crystal & symmetry & functional & result \\
\hline
MnSiS4 & C2/m & r2SCAN+rVV10 & stiffness matrix element C$_{44}$ 58.9 GPa; stiffness matrix element C$_{55}$ 33.0 GPa; stiffness matrix element C$_{66}$ 25.0 GPa; stiffness matrix element C$_{15}$ -10.4 GPa; stiffness matrix element C$_{25}$ -11.7 GPa; stiffness matrix element C$_{35}$ -49.1 GPa \\
C5H6AgN3O2 & Fdd2 & r2SCAN+rVV10 & stiffness matrix element C$_{44}$ 5.0 GPa; stiffness matrix element C$_{55}$ 14.8 GPa; stiffness matrix element C$_{66}$ 12.5 GPa \\
In$_2$SnSe$_4$ & C2/m & r2SCAN+rVV10 & stiffness matrix element C$_{44}$ 15.4 GPa; stiffness matrix element C$_{55}$ 20.5 GPa; stiffness matrix element C$_{66}$ 28.4 GPa; stiffness matrix element C$_{15}$ 2.6 GPa; stiffness matrix element C$_{25}$ -11.0 GPa; stiffness matrix element C$_{35}$ -4.0 GPa \\
high-BaSi$_2$O$_5$ & - & DFT (r2SCAN) & stiffness matrix element C$_{11}$ 126 GPa; stiffness matrix element C$_{12}$ 22.8 GPa; stiffness matrix element C$_{13}$ 37.9 GPa; stiffness matrix element C$_{22}$ 87.0 GPa; stiffness matrix element C$_{23}$ 39.1 GPa; stiffness matrix element C$_{33}$ 104 GPa \\